Simulation summary

r²SCAN run on LiFe3Ni3SiP3 (Amm2, orthorhombic) finished: net spin moment = 0.00 μB/atom
r2SCAN+rVV10 run on ordered CdGeAs0.5P1.5 (C2, monoclinic) finished: net spin moment = 0.00 μB/atom
vdW-DF2 run on andradite (Ca3Fe2Si3O12) (remark: in its own antiferromagnetic order) finished: net spin moment = 0.00 μB/atom
r²SCAN run on La3NiZn3 (Imm2, orthorhombic) finished: net spin moment = 0.00 μB/atom
HSE run on NaCl-type barium polonide finished: net spin moment = 0.00 μB/atom
GGA-PBEsol run on nickel orthovanadate (P-1, triclinic) finished: net spin moment = 0.31 μB/atom
r2SCAN+U run on manganese(II) orthovanadate (I-4, tetragonal) finished: net spin moment = 0.13 μB/atom
r2SCAN+rVV10 run on tantalum(IV) selenide (P-1, triclinic) finished: net spin moment = 0.02 μB/atom
r²SCAN run on PuCoGa (P-62m, hexagonal) finished: net spin moment = 1.45 μB/atom
HSEsol run on Ni7Ga (I4/mmm, tetragonal) finished: net spin moment = 0.61 μB/atom
r2SCAN+rVV10 run on chromium antimony trisulfide (Pnma, orthorhombic) finished: net spin moment = 0.60 μB/atom
r²SCAN run on KBa2Bi3O9 (P-3m1, trigonal) finished: net spin moment = 0.00 μB/atom
r²SCAN run on CsCu3Zn2V2O10Cl (C2, monoclinic) finished: net spin moment = 0.00 μB/atom
r²SCAN run on CaPd2As2 (I4/mmm, tetragonal) finished: net spin moment = 0.00 μB/atom
PBEsol+SOC run on Sm2Rh6BC (Fm-3m, cubic) finished: net spin moment = 0.98 μB/atom
r²SCAN run on MgNiB4 (Cmmm, orthorhombic) finished: net spin moment = 0.00 μB/atom
r²SCAN run on BaCo2Al5 (Immm, orthorhombic) finished: net spin moment = 0.00 μB/atom
r2SCAN+U run on Tl2NiPu3O12 (P-1, triclinic) finished: net spin moment = 0.33 μB/atom
r²SCAN run on LiPd6Pt (Fm-3m, cubic) finished: net spin moment = 0.14 μB/atom
rev-vdW-DF2 run on BaSnF6 (R-3) finished: net spin moment = 0.00 μB/atom
r²SCAN run on DyAl (Pm-3m, cubic) (remark: 4f moments left out) finished: net spin moment = 0.00 μB/atom
HSE06+D3 run on NaAlGe3 (Pnma) finished: net spin moment = 0.00 μB/atom
r²SCAN run on NbCoGa (P-62m, hexagonal) finished: net spin moment = 0.33 μB/atom
r²SCAN run on Sc10Ge3Sb3 (Amm2) finished: net spin moment = 0.00 μB/atom